MACE-MPA-0 (machine-learned potential) gives Sc6Ni2Ga3Sn (I4mm) (remark: without LO-TO splitting) a maximum zone-center phonon frequency (no LO-TO splitting) of 229 cm^-1.

r2SCAN meta-GGA predicts that AlIn3O6 (R-3) (remark: without LO-TO splitting) has a maximum zone-center phonon frequency (no LO-TO splitting) of 688 cm^-1.

HSE06 hybrid DFT gives Hg4Mg2Se5S (Cm) (+1.5% biaxial strain in the (100) plane, other dimensions held) (remark: without LO-TO splitting) a maximum zone-center phonon frequency (no LO-TO splitting) of 314 cm^-1.

r2SCAN meta-GGA predicts that UZnSr2O6 (P2_1/c) (remark: without LO-TO splitting) has a maximum zone-center phonon frequency (no LO-TO splitting) of 734 cm^-1.

r2SCAN+rVV10 gives Ag3(PF6)F2 (C222) (remark: has imaginary modes; without LO-TO splitting) a maximum zone-center phonon frequency (no LO-TO splitting) of 852 cm^-1.

HSE06 hybrid DFT gives HgCdTe2 (P-4m2) (at 8 GPa) (remark: without LO-TO splitting) a maximum zone-center phonon frequency (no LO-TO splitting) of 187 cm^-1.

PET-OMat-S (machine-learned potential) predicts that Mg2NiAg3 (R-3m) (on the lattice of Mg2NiCu3) (remark: without LO-TO splitting) has a maximum zone-center phonon frequency (no LO-TO splitting) of 448 cm^-1.

r2SCAN meta-GGA predicts that Ir2ZnS4 (Fd-3m) (remark: without LO-TO splitting) has a maximum zone-center phonon frequency (no LO-TO splitting) of 404 cm^-1.

r2SCAN meta-GGA predicts that Ti6Ru7Al16 (Fm-3m) (remark: has imaginary modes; without LO-TO splitting) has a maximum zone-center phonon frequency (no LO-TO splitting) of 401 cm^-1.

r2SCAN meta-GGA predicts that half-Heusler TiPtGe (F-43m) (remark: without LO-TO splitting) has a maximum zone-center phonon frequency (no LO-TO splitting) of 248 cm^-1.

DFT (PBEsol) predicts that AlCrLa2O6 (P4/mmm) (remark: not the ground state; without LO-TO splitting) has a maximum zone-center phonon frequency (no LO-TO splitting) of 764 cm^-1.

r2SCAN meta-GGA gives Sr2CN2F2 (P-3m1) (+0.5% uniaxial strain along [1-100]) (remark: without LO-TO splitting) a maximum zone-center phonon frequency (no LO-TO splitting) of 2119 cm^-1.

r2SCAN+rVV10 gives In2CdSe4 (I-42m) (remark: without LO-TO splitting) a maximum zone-center phonon frequency (no LO-TO splitting) of 218 cm^-1.

HSE06 hybrid DFT predicts that MoScN3 (Ama2) (+4.5% biaxial strain in the (100) plane) (remark: without LO-TO splitting) has a maximum zone-center phonon frequency (no LO-TO splitting) of 937 cm^-1.

DFT (PBEsol) gives LaPb2TaO6 (I4/m) (remark: without LO-TO splitting) a maximum zone-center phonon frequency (no LO-TO splitting) of 778 cm^-1.

r2SCAN+rVV10 predicts that K2Sb4S7 (C2/c) (remark: without LO-TO splitting) has a maximum zone-center phonon frequency (no LO-TO splitting) of 342 cm^-1.

DFT (PBEsol) predicts that cubic CsCdCl3 (Pm-3m) (+4.5% biaxial strain in the (001) plane) (remark: without LO-TO splitting) has a maximum zone-center phonon frequency (no LO-TO splitting) of 270 cm^-1.

SevenNet-l3i5 (machine-learned potential) predicts that Ba4TeSe3 (R-3m) (remark: without LO-TO splitting) has a maximum zone-center phonon frequency (no LO-TO splitting) of 126 cm^-1.

DFT (PBEsol) predicts that VSr3PO8 (R3m) (at 2.5 GPa) (remark: without LO-TO splitting) has a maximum zone-center phonon frequency (no LO-TO splitting) of 1019 cm^-1.

optB88-vdW predicts that NbPS (Immm) (remark: without LO-TO splitting) has a maximum zone-center phonon frequency (no LO-TO splitting) of 401 cm^-1.

r2SCAN meta-GGA predicts that half-Heusler SnPtTi (remark: without LO-TO splitting) has a maximum zone-center phonon frequency (no LO-TO splitting) of 217 cm^-1.

r2SCAN meta-GGA gives Mg2NiZn (Fm-3m) (remark: without LO-TO splitting) a maximum zone-center phonon frequency (no LO-TO splitting) of 292 cm^-1.

r2SCAN meta-GGA predicts that Cr3AlZn2Se8 (R-3m) (remark: without LO-TO splitting) has a maximum zone-center phonon frequency (no LO-TO splitting) of 333 cm^-1.

PET-OMat-S (machine-learned potential) predicts that AlAgNiCo (Pmm2) (remark: without LO-TO splitting) has a maximum zone-center phonon frequency (no LO-TO splitting) of 300 cm^-1.